r2SCAN meta-GGA gives molybdenum chromium antimonide (MoCrSb4) (space group P2/m, No. 10) a total spin moment of 0.00 μB/formula unit.
r2SCAN+U gives titanium ruthenium oxide (TiRu3O6) (space group R3, No. 146) a magnetic moment of 0.00 μB per formula unit.